paratellurite (TeO2) / MS2 / volume of the unit cell: 178.4 Å³ / number of atoms in the cell: 12
BaPdO3 [#194] / SevenNet-0 (machine-learned potential) / volume of the unit cell (10 atoms): 154.4 Å³ / volume per atom: 15.44 Å³